Calculated properties

Rh-Zn-Al compound Rh<sub>4</sub>Zn<sub>3</sub>Al [Im-3m] by GGA-PBEsol => square-wire resistivity ρ (w = 8 nm, T = 300 K) 17.0 μΩ cm
scandium titanium nitride ScTi<sub>4</sub>N<sub>5</sub> [I4/m] by GGA-PBEsol => square-wire resistivity ρ (w = 8 nm, T = 300 K) 22.6 μΩ cm